Q: What does hybrid DFT (HSE06) give for a hydrogen dopant on an oxygen site (H_O) in glassy O₆₆.₆₇Hf₃₃.₃₃ (average over sites) (remark: this method missed its lab check; a learned potential made the glass; only 1 of 6 sites gave a value)?
A: The vertical level above valence band (charge +1 to 0) is 5.57 eV and the vertical level below conduction band (charge +1 to 0) is 0.07 eV.